| Compound | Space group | Case | Functional | Result |
|---|---|---|---|---|
| FePdPt2 | P4/mmm | +1.5% uniaxial strain along [110] | LDA | mean density of states in a window of roughly ±0.2 eV centred on EF 1.208 states/eV per atom; Fermi velocity averaged over the Fermi surface 2.579 10⁵ m/s; highest spin moment of any atom 3.080 μ_B |
| VRuRh4 | Cmmm | - | r2SCAN | real dielectric function ε1(633 nm) -29; imaginary dielectric function ε2(633 nm) 44 |
| spinel magnesium indium selenide | - | - | HSE06 | lowest zone-centre optic mode frequency (negative when imaginary) 42.06 cm⁻¹ |
| CsLiReBr6 | P-31c | - | r²SCAN+rVV10 shifted to the HSE06 gap | real part of the refractive index at 589 nm with the electric field perpendicular to c 1.96; refractive index along the c axis at 589 nm 1.93 |
| YNiZn3 | P2_1/m | - | r2SCAN | average Bader volume of Y 16.4 Å3; average Bader volume of Ni 15.3 Å3; average Bader volume of Zn 17.3 Å3 |
| HfCuAu4 | C2/m | - | r2SCAN | PDOS(EF) of hafnium 5d orbitals per eV per atom of Hf 1.20; PDOS(EF) of copper 3d orbitals per eV per atom of Cu 0.19; PDOS(EF) of gold 5d orbitals per eV per atom of Au 0.085 |
| Sr2Sb(1 0 3) surface | I4/mmm | Sr termination above Sr and Sb | r²SCAN+rVV10 | vacuum work function 2.79 eV |
| VFeGe | Ima2 | - | r2SCAN | PDOS(EF) of vanadium 3d orbitals per eV per atom of V 1.01; PDOS(EF) of iron 3d orbitals per eV per atom of Fe 0.66; PDOS(EF) of germanium 4s orbitals per eV per atom of Ge 0.012; PDOS(EF) of germanium 4p orbitals per eV per atom of Ge 0.098 |
| delafossite LaCuO2 | R-3m | +3% uniaxial strain along [11-20], other dimensions held | MACE-MPA-0 (machine-learned potential) | ΔE vs. the undeformed cell 7.695 meV/atom; uniaxial stress (tension positive) 4.359 GPa |
| Pd8Te | I4/mmm | - | r2SCAN | colour parameter L* 86; CIE a* 0.00; CIE b* 6; colour coordinate C* (CIELAB) 6 |
| TiGa | Amm2 | - | r2SCAN | mean density of states in a window of roughly ±0.2 eV centred on EF 0.854 states/eV per atom; relative total energy (P4/mmm phase taken as zero) 78.06 meV/atom |
| Na4EuSi2Se6 | C2 | 151Eu Mössbauer spectrum | r²SCAN+rVV10 | Eu isomer shift δ (vs. EuF3) -12.1 mm/s; europium nuclear quadrupole coupling e²Qq -3.71 mm/s; europium electric field gradient (Vzz) -2.95 ×10²¹ V/m²; EFG asymmetry (Eu) 0.08 |